DFT results

BaTaO3 (space group Pm-3m) by PBE => unit-cell volume (Z = 1) 69.66 Å³, volume per atom 13.93 Å³
monoclinic GaAlAsSb (space group Cm, No. 8) by PBEsol => unit-cell volume 410.7 Å³, number of atoms in the cell 16
rhombohedral In₂HfBr₆ (space group R3̄, No. 148) by r2SCAN+rVV10 => unit-cell volume (hexagonal axes) 851.3 Å³, number of formula units Z 3
orthorhombic Fe₃O₅ (space group Amm2, No. 38) by MACE-MPA-0 (machine-learned potential) (remark: doubtful) => unit-cell volume 385.4 Å³, number of atoms in the cell 32
orthorhombic Al₂B₄N₅Sb (space group Amm2, No. 38) by rev-vdW-DF2 => unit-cell volume (Z = 2) 302.3 Å³
monoclinic GaAlAs₂ (space group Cm, No. 8) by r2SCAN => unit-cell volume (16 atoms) 365.3 Å³
tetragonal Sc₅In₄Sn (space group P4/mmm, No. 123) by r2SCAN => unit-cell volume 224.4 Å³, number of formula units Z 1
hexagonal ZrNi₂Ag₃ (space group P6/mmm, No. 191) by PBEsol => unit-cell volume 97.11 Å³, number of formula units Z 1
cubic MnCo₂Al (space group Fm3̄m, No. 225) by r2SCAN => unit-cell volume 181.5 Å³, number of atoms in the cell 16
Cs2HgSe2 (space group Pbam) by r2SCAN => unit-cell volume (10 atoms) 420.1 Å³
barite-type barium selenate by r2SCAN => unit-cell volume (Z = 4) 380.2 Å³, volume per atom 15.84 Å³
orthorhombic GeSiC₂ (space group Pmm2, No. 25) by LDA => unit-cell volume (4 atoms) 45.55 Å³, volume per atom 11.39 Å³
MgGeBi2 (space group P4/mmm) by optB88-vdW => unit-cell volume (4 atoms) 109.5 Å³
A15 Mo₃Ge (space group Pm3̄n, No. 223) by r2SCAN => unit-cell volume 120.2 Å³, number of formula units Z 2
orthorhombic Cs₂PtCl₃F₃ (space group Fmm2, No. 42) by PET-MAD-S 1.6 (machine-learned potential) => unit-cell volume (Z = 4) 936.4 Å³
triclinic Sc₇MoB₂₄O₄₈ (space group P1, No. 1) by r2SCAN => unit-cell volume (Z = 1) 906.4 Å³, volume per atom 11.33 Å³
cubic In₄SbBi₃ (space group P4̄3m, No. 215) by PET-OMat-S (machine-learned potential) => unit-cell volume 315.1 Å³, number of formula units Z 1
rhombohedral C₅N₄ (space group R3c, No. 161) by LDA => unit-cell volume (hexagonal axes, 54 atoms) 677.4 Å³
tetragonal lead monoxide (space group P4/nmm, No. 129) by r2SCAN+U => unit-cell volume 84.80 Å³, number of atoms in the cell 4
monoclinic Be₂ZnCdS₄ (space group Pm, No. 6) by optPBE-vdW => unit-cell volume 147.8 Å³, number of formula units Z 1
orthorhombic InGa₂P₂Sb (space group Imm2, No. 44) by r2SCAN+rVV10 => unit-cell volume (12 atoms) 291.4 Å³
orthorhombic CoCuSi₂ (space group Pmn2₁, No. 31) by PBE => unit-cell volume 100.5 Å³, number of formula units Z 2, volume per atom 12.57 Å³
trigonal SrLaAg₂Ga₂ (space group P3̄m1, No. 164) by PBEsol => unit-cell volume 144.1 Å³, number of atoms in the cell 6, volume per atom 24.02 Å³
orthorhombic KCaInSe₃ (space group Cmcm, No. 63) by r2SCAN+rVV10 => unit-cell volume (24 atoms) 711.6 Å³